a Sr$_{2}$LaTe$_{3}$(11$\bar{2}$0) slab (No. 164) (thickness t = 9.2 Å) was studied in PBEsol, where its surface formation energy equals 0.7 J/m2.
a Sr$_{2}$Ca$_{2}$P$_{2}$O(101) slab (No. 139) (top layer CaO, then Sr, from the bulk band edges) was studied in HSE06, where its E$_{vac}$ − E$_{VBM}$ equals 2.8 eV.